Calculated properties

r2SCANh predicts that orthorhombic NdFeO$_3$ (No. 62) has a cell volume (Z = 4) of 236.4 Å³ and a volume per atom of 11.82 Å³.

r2SCAN+D3(BJ) predicts that Cd5OS4 (I-4m2) has a cell volume (20 atoms) of 456.1 Å³ and a volume per atom of 22.80 Å³.

r2SCAN+SOC gives Zr4IrGa (I422) a cell volume (Z = 2) of 240.6 Å³.

DFT-PBEsol predicts that tetragonal NbAl (No. 123) has a cell volume (2 atoms) of 32.84 Å³.

PET-OMat-S+D3(BJ) (machine-learned potential) predicts that cubic NbFeP (No. 216) has a cell volume (Z = 4) of 167.7 Å³.

r2SCAN+D3(BJ) predicts that monoclinic Hg$_3$Sb$_2$S$_2$Cl$_8$ (No. 12) has a cell volume of 797.6 Å³ and a number of formula units Z of 2.

DFT-PBEsol predicts that monoclinic GeSi$_2$N$_4$ (No. 6) has a cell volume (Z = 2) of 155.1 Å³ and a volume per atom of 11.08 Å³.

DFT-PBE gives tetragonal Fe2TbSi2 (I4/mmm, #139) a cell volume of 150.2 Å³ and a number of atoms in the cell of 10.